DFT results

1. Li8N2Te [No. 109], free holes: HSE06+SOC highest power factor normalised by the relaxation time at 300 K 7.6 ×10¹⁰ W/(m K² s), highest power factor normalised by the relaxation time at 600 K 17 ×10¹⁰ W/(m K² s), highest power factor normalised by the relaxation time at 900 K 25 ×10¹⁰ W/(m K² s)
2. Ge7Si9 [Pm], holes: r²SCAN+SOC (remark: The undoped crystal's own electrons and holes change the coefficient by 10 μV/K or more up to 10¹⁸ per cm³ at 600 K and up to 10¹⁹ at 900 K, and the second set's often at heavier doping and lower temperature too. Those values hang on the gap, and on giving electrons and holes the same relaxation time. r2SCAN usually makes a gap too narrow. HSE06 gives these bands a gap of 0.95 eV) highest power factor normalised by the relaxation time at 300 K 8.6 ×10¹⁰ W/(m K² s), highest power factor normalised by the relaxation time at 600 K 28 ×10¹⁰ W/(m K² s), highest power factor normalised by the relaxation time at 900 K 50 ×10¹⁰ W/(m K² s)
3. tetragonal strontium magnesium molybdate, free holes: HSE06+SOC highest power factor normalised by the relaxation time at 300 K 29 ×10¹⁰ W/(m K² s), highest power factor normalised by the relaxation time at 600 K 56 ×10¹⁰ W/(m K² s), highest power factor normalised by the relaxation time at 900 K 68 ×10¹⁰ W/(m K² s)
4. Ge2Sb2S5 [No. 164], electron carriers: HSE06+SOC highest power factor normalised by the relaxation time at 300 K 15 ×10¹⁰ W/(m K² s), highest power factor normalised by the relaxation time at 600 K 26 ×10¹⁰ W/(m K² s), highest power factor normalised by the relaxation time at 900 K 32 ×10¹⁰ W/(m K² s)
5. Bi3ScO6 [No. 14], electron carriers: r²SCAN+SOC highest power factor normalised by the relaxation time at 300 K 6.9 ×10¹⁰ W/(m K² s), highest power factor normalised by the relaxation time at 600 K 17 ×10¹⁰ W/(m K² s), highest power factor normalised by the relaxation time at 900 K 26 ×10¹⁰ W/(m K² s)
6. ZnC4N2H4I2 [No. 11], electron carriers: r²SCAN+SOC highest power factor normalised by the relaxation time at 300 K 8.4 ×10¹⁰ W/(m K² s), highest power factor normalised by the relaxation time at 600 K 11 ×10¹⁰ W/(m K² s), highest power factor normalised by the relaxation time at 900 K 10 ×10¹⁰ W/(m K² s)
7. ZnSn2O5 [Cmcm], holes: HSE06+SOC highest power factor normalised by the relaxation time at 600 K 54 ×10¹⁰ W/(m K² s), highest power factor normalised by the relaxation time at 900 K 69 ×10¹⁰ W/(m K² s)
8. ordered In0.25Al0.75Sb [No. 215], electron carriers: HSE06+SOC (PF/τ)_max (300 K, abs(S) ≥ 100 μV/K) 3.3 ×10¹⁰ W/(m K² s), (PF/τ)_max (600 K, abs(S) ≥ 100 μV/K) 65 ×10¹⁰ W/(m K² s)
9. paralaurionite (lead hydroxychloride), free holes: r²SCAN+SOC highest power factor normalised by the relaxation time at 300 K 11 ×10¹⁰ W/(m K² s), highest power factor normalised by the relaxation time at 600 K 20 ×10¹⁰ W/(m K² s), highest power factor normalised by the relaxation time at 900 K 26 ×10¹⁰ W/(m K² s)
10. MgCd2ZnO4 [No. 74], free holes: HSE06+SOC highest power factor normalised by the relaxation time at 300 K 51 ×10¹⁰ W/(m K² s), highest power factor normalised by the relaxation time at 600 K 110 ×10¹⁰ W/(m K² s), highest power factor normalised by the relaxation time at 900 K 140 ×10¹⁰ W/(m K² s)
11. BaSrGa4O8 [Imm2], electrons: HSE06+SOC highest power factor normalised by the relaxation time at 300 K 2.5 ×10¹⁰ W/(m K² s), highest power factor normalised by the relaxation time at 600 K 7.0 ×10¹⁰ W/(m K² s), highest power factor normalised by the relaxation time at 900 K 13 ×10¹⁰ W/(m K² s)
12. AgAlTeS [I212121], electrons: r²SCAN+SOC highest power factor normalised by the relaxation time at 300 K 1.9 ×10¹⁰ W/(m K² s), highest power factor normalised by the relaxation time at 600 K 5.3 ×10¹⁰ W/(m K² s), highest power factor normalised by the relaxation time at 900 K 9.6 ×10¹⁰ W/(m K² s)
13. disodium cyanamide [No. 12], electron carriers: HSE06+SOC highest power factor normalised by the relaxation time at 300 K 3.6 ×10¹⁰ W/(m K² s), highest power factor normalised by the relaxation time at 600 K 10 ×10¹⁰ W/(m K² s), highest power factor normalised by the relaxation time at 900 K 18 ×10¹⁰ W/(m K² s)
14. SnNbF7 [No. 11], free holes: HSE06+SOC highest power factor normalised by the relaxation time at 300 K 16 ×10¹⁰ W/(m K² s), highest power factor normalised by the relaxation time at 600 K 25 ×10¹⁰ W/(m K² s), highest power factor normalised by the relaxation time at 900 K 28 ×10¹⁰ W/(m K² s)
15. Ba3Sn2O7 [No. 65], free holes: r²SCAN+SOC highest power factor normalised by the relaxation time at 300 K 12 ×10¹⁰ W/(m K² s), highest power factor normalised by the relaxation time at 600 K 26 ×10¹⁰ W/(m K² s), highest power factor normalised by the relaxation time at 900 K 31 ×10¹⁰ W/(m K² s)
16. Sr2Sb2O2Te3 [No. 12], free holes: r²SCAN+SOC (remark: The undoped crystal's own electrons and holes change the coefficient by 10 μV/K or more up to 10¹⁹ per cm³ at 600 K and up to 10¹⁹ at 900 K, and the second set's often at heavier doping and lower temperature too. Those values hang on the gap, and on giving electrons and holes the same relaxation time. r2SCAN usually makes a gap too narrow. HSE06 gives these bands a gap of 0.53 eV) highest power factor normalised by the relaxation time at 300 K 6.4 ×10¹⁰ W/(m K² s)
17. Ca3Sn2O7 [Cmc21], holes: r²SCAN+SOC (remark: The holes are so heavy that they may hop rather than move in bands, which the calculation assumes) highest power factor normalised by the relaxation time at 300 K 8.9 ×10¹⁰ W/(m K² s), highest power factor normalised by the relaxation time at 600 K 9.3 ×10¹⁰ W/(m K² s), highest power factor normalised by the relaxation time at 900 K 8.6 ×10¹⁰ W/(m K² s)
18. low-temperature monoclinic barium bismuthate [No. 14], electron carriers: r²SCAN+SOC (remark: The undoped crystal's own electrons and holes change the coefficient by 10 μV/K or more up to 10¹⁸ per cm³ at 300 K, up to 10¹⁹ at 600 K and up to 10²⁰ at 900 K, and the second set's often at heavier doping and lower temperature too. Those values hang on the gap, and on giving electrons and holes the same relaxation time. r2SCAN usually makes a gap too narrow. HSE06 gives these bands a gap of 0.60 eV) highest power factor normalised by the relaxation time at 300 K 6.3 ×10¹⁰ W/(m K² s), highest power factor normalised by the relaxation time at 600 K 22 ×10¹⁰ W/(m K² s), highest power factor normalised by the relaxation time at 900 K 41 ×10¹⁰ W/(m K² s)
19. Ba2RuH6 [Fm-3m], holes: HSE06+SOC (remark: The holes are so heavy that they may hop rather than move in bands, which the calculation assumes) highest power factor normalised by the relaxation time at 300 K 8.1 ×10¹⁰ W/(m K² s), highest power factor normalised by the relaxation time at 600 K 14 ×10¹⁰ W/(m K² s), highest power factor normalised by the relaxation time at 900 K 15 ×10¹⁰ W/(m K² s)
20. MgBe2As2 [No. 164], free holes: HSE06+SOC (PF/τ)_max (300 K, abs(S) ≥ 100 μV/K) 2.9 ×10¹⁰ W/(m K² s), (PF/τ)_max (600 K, abs(S) ≥ 100 μV/K) 16 ×10¹⁰ W/(m K² s), (PF/τ)_max (900 K, abs(S) ≥ 100 μV/K) 35 ×10¹⁰ W/(m K² s)
21. SrZnTeO5 [No. 15], electron carriers: r²SCAN+SOC highest power factor normalised by the relaxation time at 300 K 2.5 ×10¹⁰ W/(m K² s), highest power factor normalised by the relaxation time at 600 K 6.8 ×10¹⁰ W/(m K² s), highest power factor normalised by the relaxation time at 900 K 12 ×10¹⁰ W/(m K² s)
22. CsLi2Cl3 [No. 60], electron carriers: r²SCAN+SOC highest power factor normalised by the relaxation time at 300 K 2.7 ×10¹⁰ W/(m K² s), highest power factor normalised by the relaxation time at 600 K 7.5 ×10¹⁰ W/(m K² s), highest power factor normalised by the relaxation time at 900 K 14 ×10¹⁰ W/(m K² s)
23. La3AlS6 [No. 36], free holes: r²SCAN+SOC highest power factor normalised by the relaxation time at 300 K 7.9 ×10¹⁰ W/(m K² s), highest power factor normalised by the relaxation time at 600 K 14 ×10¹⁰ W/(m K² s), highest power factor normalised by the relaxation time at 900 K 18 ×10¹⁰ W/(m K² s)
24. Ag2CuAsS4 [No. 82], electron carriers: HSE06+SOC highest power factor normalised by the relaxation time at 300 K 5.5 ×10¹⁰ W/(m K² s), highest power factor normalised by the relaxation time at 600 K 16 ×10¹⁰ W/(m K² s), highest power factor normalised by the relaxation time at 900 K 27 ×10¹⁰ W/(m K² s)
25. ScIrGe [No. 62], free holes: HSE06+SOC highest power factor normalised by the relaxation time at 300 K 7.8 ×10¹⁰ W/(m K² s), highest power factor normalised by the relaxation time at 600 K 19 ×10¹⁰ W/(m K² s), highest power factor normalised by the relaxation time at 900 K 23 ×10¹⁰ W/(m K² s)
26. Na5GaGe2 [No. 11], free holes: r²SCAN+SOC (remark: The undoped crystal's own electrons and holes change the coefficient by 10 μV/K or more up to 10¹⁹ per cm³ at 600 K and up to 10²⁰ at 900 K, and the second set's often at heavier doping and lower temperature too. Those values, of which some even have their sign reversed, hang on the gap, and on giving electrons and holes the same relaxation time. r2SCAN usually makes a gap too narrow. HSE06 gives these bands a gap of 0.38 eV) highest power factor normalised by the relaxation time at 300 K 14 ×10¹⁰ W/(m K² s), highest power factor normalised by the relaxation time at 600 K 36 ×10¹⁰ W/(m K² s), highest power factor normalised by the relaxation time at 900 K 49 ×10¹⁰ W/(m K² s)
27. alpha-Sn [Fd-3m], holes: HSE06+SOC highest power factor normalised by the relaxation time at 300 K 4.1 ×10¹⁰ W/(m K² s), highest power factor normalised by the relaxation time at 600 K 14 ×10¹⁰ W/(m K² s), highest power factor normalised by the relaxation time at 900 K 28 ×10¹⁰ W/(m K² s)
28. antiperovskite Sr3BiN, free holes: r²SCAN+SOC (remark: The undoped crystal's own electrons and holes change the coefficient by 10 μV/K or more up to 10¹⁸ per cm³ at 600 K and up to 10¹⁹ at 900 K, and the second set's often at heavier doping and lower temperature too. Those values hang on the gap, and on giving electrons and holes the same relaxation time. r2SCAN usually makes a gap too narrow. HSE06 gives these bands a gap of 0.58 eV) (PF/τ)_max (300 K, abs(S) ≥ 100 μV/K) 2.9 ×10¹⁰ W/(m K² s), (PF/τ)_max (600 K, abs(S) ≥ 100 μV/K) 7.6 ×10¹⁰ W/(m K² s), (PF/τ)_max (900 K, abs(S) ≥ 100 μV/K) 19 ×10¹⁰ W/(m K² s)
29. CaBiO(CO3)F [No. 54], free holes: r²SCAN+SOC (remark: The holes are so heavy that they may hop rather than move in bands, which the calculation assumes) highest power factor normalised by the relaxation time at 300 K 10 ×10¹⁰ W/(m K² s), highest power factor normalised by the relaxation time at 600 K 8.3 ×10¹⁰ W/(m K² s), highest power factor normalised by the relaxation time at 900 K 6.2 ×10¹⁰ W/(m K² s)
30. C6H5O3PSn [Cc], holes: HSE06+SOC (remark: The holes are so heavy that they may hop rather than move in bands, which the calculation assumes) highest power factor normalised by the relaxation time at 300 K 6.3 ×10¹⁰ W/(m K² s), highest power factor normalised by the relaxation time at 600 K 8.4 ×10¹⁰ W/(m K² s), highest power factor normalised by the relaxation time at 900 K 8.7 ×10¹⁰ W/(m K² s)
31. ordered Mg0.5Hg0.5Se [No. 156], electron carriers: HSE06+SOC highest power factor normalised by the relaxation time at 300 K 1.3 ×10¹⁰ W/(m K² s), highest power factor normalised by the relaxation time at 600 K 3.5 ×10¹⁰ W/(m K² s), highest power factor normalised by the relaxation time at 900 K 6.4 ×10¹⁰ W/(m K² s)
32. Y5ScN6 [No. 12], free holes: HSE06+SOC (PF/τ)_max (300 K, abs(S) ≥ 100 μV/K) 11 ×10¹⁰ W/(m K² s)